{"formula": "RuPd3P5", "sg": "Pc", "xc": "r²SCAN+rVV10", "unit cell volume (72 atoms) [Å³]": 1120, "volume per atom [Å³]": 15.56}
{"formula": "alpha-Bi2Te3", "xc": "optB88-vdW", "volume of the conventional unit cell (hexagonal axes, Z = 3) [Å³]": 539.5}
{"formula": "HfWGa6", "sg": "C2/m", "xc": "DFT (PBE)", "conventional cell volume (16 atoms) [Å³]": 262.2, "volume per atom [Å³]": 16.39}
{"formula": "LiEuCu2F8", "sg": "I422", "xc": "r2SCAN meta-GGA", "volume of the unit cell [Å³]": 287.5, "number of formula units Z": 2}